First-principles data

According to r2SCAN+D3(BJ)-ATM, MgCdZn₂Se₄ (I4̄2m, No. 121) has an enthalpy of formation of -0.95 eV atom⁻¹. According to r2SCAN, CaAg₂Ge (Cm, No. 8) has an enthalpy of formation of -0.30 eV atom⁻¹. According to HSE06, NaGaH (R3̄m, No. 166) (remark: doubtful: it includes the strain energy of another functional's geometry) has an enthalpy of formation of -0.17 eV atom⁻¹. At the r2SCAN level, ZrPd₂Pt (P4/mmm, No. 123) shows an enthalpy of formation of -0.94 eV atom⁻¹. At the r2SCAN level, Ca₅Ge₂P (Pbam, No. 55) shows an enthalpy of formation of -0.85 eV atom⁻¹. According to r2SCAN, Ho₂O₃ (Ia3̄, No. 206) has an enthalpy of formation of -3.94 eV atom⁻¹. When Ho2O3 (Ia-3) is measured, the formation enthalpy is -3.898 eV/atom (body-centred cubic, 298.15 K). According to r2SCAN, NiRhS4 (P21/c) has an enthalpy of formation of -0.45 eV atom⁻¹. At the r2SCAN level, Ta₂Ga (I4/mmm, No. 139) shows an enthalpy of formation of -0.15 eV atom⁻¹. At the r2SCAN level, La₂Zn₄AlSi₃ (P4̄m2, No. 115) shows an enthalpy of formation of -0.47 eV atom⁻¹. At the r2SCAN level, YCoNiGe₂ (I4̄m2, No. 119) shows an enthalpy of formation of -0.66 eV atom⁻¹. At the r2SCAN+U level, Sr₃AlV₂O₉ (P3̄m1, No. 164) shows an enthalpy of formation of -3.05 eV atom⁻¹. According to r2SCAN+rVV10, AgBi₂F₁₂ (P1̄, No. 2) has an enthalpy of formation of -1.87 eV atom⁻¹. At the r2SCAN level, Li₂MnS₂ (Ibam, No. 72) shows an enthalpy of formation of -1.29 eV atom⁻¹. At the PBEsol level, MgCu₄In (F4̄3m, No. 216) shows an enthalpy of formation of -0.12 eV atom⁻¹. According to r2SCAN+rVV10, TlLaS₂ (R3̄m, No. 166) has an enthalpy of formation of -1.74 eV atom⁻¹. According to r2SCAN+rVV10, TlGa3Cl8 (C2/m) has an enthalpy of formation of -1.29 eV atom⁻¹.